Compound; Symmetry; Case; Functional; Remark; Result
orthorhombic ZrPtSi; Pnma; phosphorus dissolved at low concentration; r2SCAN; it replaces Si; "enthalpy of solution at saturation 0.28 eV; solute-induced volume change -1.2 Å³ per solute atom"
trigonal U₂AsN₂; P3̄m1; -; r2SCAN; -; mean atomic volume 17.4 Å^3/atom